Computed values

Formula & Symmetry & System & Theory & Remark & Result \\
\hline
Zn$_{4}$V$_{2}$O$_{9}$ & #4 & Si$_{\mathrm{V}}$, at (0.36, 0.19, 0.52), Wyckoff 2a & r²SCAN with HSE06 band edges & - & (0/1-) charge transition level above the VBM 0.93 eV; (0/1-) charge transition level below the CBM 3.06 eV \\
CuAu$_{3}$Ga$_{2}$Al$_{2}$Te$_{8}$ & #81 & temperature: 900, bands: hse06, carriers: holes, doping: 19 & AMSET without the carriers' screening of phonons (r²SCAN's bands fitted to HSE06's, with spin-orbit coupling) & - & Seebeck coefficient calculated with AMSET at 900 K and a hole concentration of 10¹⁹ cm⁻³ 399 μV/K; maximum p-type power factor at 900 K from AMSET 18.3 μW/(cm K²); doping-optimised p-type AMSET power factor along the most favourable axis at 900 K 20.6 μW/(cm K²); p-type power factor anisotropy at 900 K (AMSET, best-axis peak over worst-axis value at the same doping) 1.5; ZT_max (p-type, T = 900 K, κ$_{ph}$ assumed) 1.02 \\
K$_{2}$CaHfS$_{4}$ & #10 & - & BEEF-vdW & - & frequency of the lowest Γ-point optical mode (negative values denote imaginary frequencies) 43.13 cm⁻¹ \\
NaDyS$_{2}$ & #166 & under biaxial strain of -2% in the (11-20) plane & PBEsol & - & volume per atom 21.4 Å^3/atom \\
K$_{2}$RuO$_{3}$ & #176 & - & r²SCAN & - & E$_{f}$ -1.42 eV per atom \\
Tm$_{3}$Ni$_{6}$Al$_{2}$ & #229 & - & r²SCAN & - & Fermi-level DOS projected onto Tm 5d orbitals (per eV per Tm atom) 0.55; Fermi-level DOS projected onto Ni 3d orbitals (per eV per Ni atom) 0.33; Fermi-level DOS projected onto Al 3p orbitals (per eV per Al atom) 0.47 \\
Pa$_{3}$UO$_{8}$ & #166 & - & HSE06 & - & calculated energy gap for one spin direction 5.86 eV \\
La$_{4}$Ir$_{3}$Ga$_{16}$ & #123 & - & r²SCAN & - & E$_{f}$ -0.67 eV per atom \\
Bi(01-12)/monolayer HfS$_{2}$ junction & - & - & r²SCAN+rVV10 with HSE06 band edges & this method failed a lab check: a barrier's change between two contacts, against spectra & electron injection barrier 0.264 eV; hole injection barrier 1.789 eV \\
La$_{2}$Si & #62 & - & r²SCAN & - & magnetic moment on the silicon atom -0.03 μB \\
Ba$_{3}$In$_{2}$O$_{6}$ & #139 & - & r²SCAN & - & percent change in lattice parameter a per 1% change in volume 0.30; percentage change in lattice constant c for a volume change of 1% 0.41 \\
C$_{13}$H$_{10}$Ag$_{3}$As$_{2}$NO$_{5}$ & #2 & - & r²SCAN+rVV10 & - & electric field gradient (EFG) V$_{zz}$ at nitrogen nuclei -5.39 ×10²¹ V/m²; quadrupole asymmetry parameter for nitrogen 0.08; absolute value of eQV_zz/h at the nitrogen nucleus 2.66 MHz; N NQR frequency ν$_{NQR}$ (highest line) 2.05 MHz \\
Hf$_{2}$PtAl$_{3}$ & #166 & - & r²SCAN & - & absolute value of the spin moment μ$_{S}$ at the Hf site (SOC included) 0.07 μB \\
Mo8P5 & Pm & - & r²SCAN & - & intrinsic resistivity at 300 K 96.0 uOhm cm \\
Mg$_{3}$Nb$_{6}$O$_{11}$ & #164 & - & r²SCAN+rVV10 & - & ρ$_{calc}$ 5.70 g/cm³; energy above the convex hull of competing phases -10 meV per atom; cohesive energy (E$_{coh}$) 6.60 eV per atom \\
tetragonal zirconium(IV) oxide & - & O 1s level, reference: IrO2, in space group 136 & r²SCAN & - & binding energy with respect to the top of the valence band 527.61 eV; core-level shift -2.39 eV; initial-state contribution to the core-level shift -3.85 eV; final-state part of the XPS binding energy shift 1.46 eV \\